Task: estimate the r2SCAN result for Mo1 Nb4 Ta4 (I4/mmm) (remark: metallic, and in good metals electrons carry most of the heat).
Answer: bulk-to-shear modulus ratio 3.97, longitudinal sound velocity 4.61 km s⁻¹, shear sound velocity 2.00 km s⁻¹, average sound velocity 2.26 km s⁻¹, characteristic Debye temperature Θ 258 K and κL,min 0.71 W m⁻¹ K⁻¹

Q: What does r2SCAN give for Ag1 Au1 Cu1 Zn1 (I-4m2)?
A: The Re(ε) at 633 nm is -17 and the Im(ε) at 633 nm is 2.1.

Q: What does MACE-MPA-0 (machine-learned potential) give for Cr1 Pd6 Rh1 (P4/mmm)?
A: The ΔEf is 0.01 eV per atom.

Task: estimate the r2SCAN result for half-Heusler ZrPdPb(331) surface (remark: may be polar).
Answer: E_surf 1.67 J/m²

Q: What does HSE06 give for Ag1 O8 P2 Ta1 (C2/m)?
A: The computed energy gap is 3.86 eV.

Q: What does r2SCAN give for Fe1 Si1 W1 (F-43m) (remark: without LO-TO splitting)?
A: The ω_max(Γ) is 371 cm-1.

Q: What does PBEsol+DMFT give for Co substituting for Mg in chalcopyrite MgSiP2 (I-42d) (1 in 16)?
A: The maximum dynamically screened moment of a d shell in the paramagnetic state is 2.787 Bohr magnetons and the instantaneous d-shell moment (maximum over sites) is 2.847 Bohr magnetons.

Task: estimate the r2SCAN result for FeNi (Fd-3m).
Answer: wavelength at the reflectance minimum 750 nm and reflectivity at the bottom of the spectral dip 56 %

Task: estimate the r2SCAN result for Nb1 Pd1 Ti2 (P4/mmm).
Answer: modulus of rigidity 53.1 GPa, E 143 GPa, negative ratio of transverse to axial strain 0.34, mass per unit volume 7.47 g/cc, incompressibility K 153 GPa and AU 0.62

Task: estimate the r2SCAN+rVV10 shifted to the HSE06 gap result for Au1 Se1 Sr1 Te2 Y1 (Cmcm).
Answer: computed blueshift of the absorption onset from the bandgap 0.49 eV, absorption threshold for vertical transitions at α = 10 μm⁻¹ 2.54 eV, 589 nm absorption coefficient due to k-conserving transitions 4.2 per μm and ideal solar cell efficiency for a 0.5 μm thick absorber with direct absorption only 19.2 %

Task: estimate the HSE06 result for Cs2 F6 Li1 Ni1 (C2/m).
Answer: magnitude of the largest Ni magnetic moment within atomic spheres 0.83 Bohr magnetons

Q: What does r2SCAN give for Al1 Ni3 Si4 Y2 (P-4m2)?
A: The minimum nickel–silicon bond distance d_min is 2.28 Å, the minimum aluminum–silicon bond distance d_min is 2.46 Å and the minimum yttrium–silicon bond distance d_min is 2.98 Å.

Q: What does HSE06 give for a 2D sheet of S1 Te1 W1?
A: The electron affinity (EA) is 3.57 eV.

Q: What does r2SCAN+U give for Al2 B2 O7 V1 (R32)?
A: The electron effective mass m* is 0.55 mₑ.

Task: estimate the r2SCAN result for a neutral vacant Hf site (Va_Hf) in Hf3 O12 Sr4 Zr1 (P-1) (1b site (0, 0, 0.5), under Hf-rich conditions).
Answer: formation energy E_f 16.60 eV

Q: What does r2SCAN give for B1 Mn1 (I41/amd)?
A: The elastic modulus C13 is 122.3 GPa, the elastic modulus C33 is 532.7 GPa, the elastic modulus C44 is 205.8 GPa, the largest on-site spin moment is 2.326 Bohr magnetons, the Hill-averaged Poisson ratio is 0.184 and the aggregate compressional wave velocity VP is 8.900 km s⁻¹.

Q: What does r2SCAN+rVV10 give for Br6 Ga2 Sr1 (R3)?
A: The E above hull is 16 meV atom⁻¹, the cohesive energy per atom is 3.23 eV per atom and the mass per unit volume is 3.89 g/cc.

Task: estimate the r2SCAN+U result for Cr1 Mo2 O8 Tl1 (Pnma).
Answer: thallium 6s occupation number per atom 1.9, Tl 6s-band center vs. VBM (occupied states) -2.62 eV, thallium 6p occupation number per atom 0.5, Tl 6p-band center vs. VBM (occupied states) -3.11 eV, chromium 3d occupation number per atom 4.0 and Cr 3d-band center vs. VBM (occupied states) -2.11 eV

Task: estimate the HSE06 result for InAl5AsSb5 (P3m1) (-1.5% biaxial strain in the (11-20) plane).
Answer: computed energy gap 1.15 eV

Q: What does r2SCAN give for substitutional Ga on the Si site at the type-B NiSi2/Si(111) interface (sheet concentration of 1.95×10¹⁴ atoms/cm²) (remark: an idealized interface; this method failed its lab check)?
A: The energy on the Si site in the third NiSi2 atomic layer relative to the main interface site is 0.00 eV and the substitutional impurity energy on the silicon site in the bulk region of NiSi2, referenced to the principal interface site is -0.48 eV.

Q: What does PBEsol give for a neutral H interstitial defect (H_i) in Ag1 Mg4 Pt2 (R-3m) (pure-element reservoirs, 28-atom supercell)?
A: The formation energy E_f is -0.14 eV.

Task: estimate the HSE06 result for Al3 In1 Sb4 (P3m1) (+3% (11-20) biaxial strain).
Answer: computed direct band gap 0.881 eV, total energy per atom referenced to zero strain 18.47 meV atom⁻¹ and mean in-plane normal stress in the tension-positive convention 3.116 GPa

Q: What does r2SCAN with HSE06 band edges give for a substitutional N impurity at the O site (N_O) in Ba2 Hf1 O6 Ti1 (P4mm) (1b position, fractional coordinates 0.5, 0.5, 0.96, optimal growth conditions for forming the defect) (remark: further charges may be stable)?
A: The defect formation energy at the valence band maximum (q = +3) is -2.14 eV, the defect formation energy at the valence band maximum (q = +2) is -0.95 eV, the defect formation energy at the valence band maximum (q = +1) is 0.57 eV, the defect formation energy at the valence band maximum (q = 0) is 2.09 eV and the defect formation energy at the valence band maximum (q = -1) is 3.69 eV.

Task: estimate the r2SCAN result for C3 N1 O3 Ti8 (R-3m).
Answer: interband contribution to ε2 at 0.5 eV 94, interband contribution to ε2 at 0.75 eV 41, interband contribution to ε2 at 1 eV 32, interband contribution to ε2 at 1.25 eV 23, interband contribution to ε2 at 1.5 eV 19 and interband contribution to ε2 at 2 eV 13